At the r2SCAN+rVV10 level, Ba3Cd2Sb4 (space group No. 12) shows a stiffness coefficient c11 of 65.4 GPa, a stiffness coefficient c12 of 22.1 GPa, a stiffness coefficient c13 of 16.9 GPa, a stiffness coefficient c22 of 65.3 GPa, a stiffness coefficient c23 of 34.4 GPa and a stiffness coefficient c33 of 60.1 GPa.
At the DFT-PBEsol level, CuAgZnSiSTe3 (space group No. 1) shows a minimum optical phonon frequency ω_min at the Γ point (imaginary modes negative) of 41.08 cm⁻¹.